Crystal & Symmetry & Functional & Net moment [μB/formula unit] \\
\hline
Y2ZnTiO6 & P21/m & r²SCAN+U & 0.00 \\